| Compound | Symmetry | Functional | Result |
|---|---|---|---|
| intermetallic ZrPt<sub>2</sub>Ag | #123 | PET-OMat-S (machine-learned potential) | conventional cell volume 70.08 Å³; number of formula units Z 1 |
| titanium indium carbide (Ti<sub>2</sub>InC) | #160 | SevenNet-l3i5 (machine-learned potential) | conventional cell volume (hexagonal axes, Z = 3) 183.6 Å³ |
| intermetallic WAl | #63 | PET-MAD-S 1.6 (machine-learned potential) | conventional cell volume 121.2 Å³; number of formula units Z 4; volume per atom 15.15 Å³ |
| intermetallic ZrNbMoRu | #216 | DFT (LDA) | conventional cell volume 257.1 Å³; number of atoms in the cell 16 |
| intermetallic ScHfFe<sub>3</sub>Al | #186 | DFT-r2SCAN | conventional cell volume 180.0 Å³; number of atoms in the cell 12 |
| yttrium scandium carbide (Y<sub>2</sub>ScC<sub>2</sub>) | #164 | r2SCAN+D4 | conventional cell volume 96.45 Å³; number of formula units Z 1; volume per atom 19.29 Å³ |
| PdNi | R-3m | DFT-PBEsol | conventional cell volume (hexagonal axes) 76.48 Å³; number of atoms in the cell 6 |
| rubidium copper bromide (RbCu<sub>2</sub>Br<sub>3</sub>) | #63 | DFT-r2SCAN | conventional cell volume 682.6 Å³; number of formula units Z 4 |
| CsBa2SiO4F | I4/mcm | DFT-r2SCAN | conventional cell volume (36 atoms) 632.5 Å³ |
| Ba2HfO4 | I4/mmm | PET-MAD-S 1.6 (machine-learned potential) | conventional cell volume 233.6 Å³; number of atoms in the cell 14; volume per atom 16.68 Å³ |
| sodium iron tin oxide (NaFeSnO<sub>4</sub>) | #26 | PBE+U | conventional cell volume 327.9 Å³; number of formula units Z 4 |
| sodium lithium zinc nitride (NaLiZn<sub>2</sub>N<sub>2</sub>) | #115 | DFT-r2SCAN | conventional cell volume 65.40 Å³; number of formula units Z 1 |